DFT results

Q: What does r2SCAN give for Cd6HgSe3Te4 [R3m]?
A: The theoretical band gap is 0.4 eV.

Q: What does r2SCAN give for the Zr-Au-Zn compound Zr3Au2Zn7 [R-3m]?
A: The resistivity times mean free path along worst axis is 16.7 ×10⁻¹⁶ Ω m² and the spin polarisation of current is -11 %.

Q: What does r2SCAN+U give for thallium nickel gold oxide (TlNiAu2O6) [C2/c]?
A: The mean Bader charge (Tl) is 1.61 e, the mean Bader charge (Ni) is 1.46 e, the mean Bader charge (Au) is 1.25 e and the mean Bader charge (O) is -0.93 e.

Q: What does r2SCAN+rVV10 give for ErSeI [Pmmn] (evaluated at temperature T = 300 K)?
A: The frequency below which heat is carried in 100 nm grains (50%) is 53 cm-1 and the frequency below which heat is carried in 100 nm grains (90%) is 143 cm-1.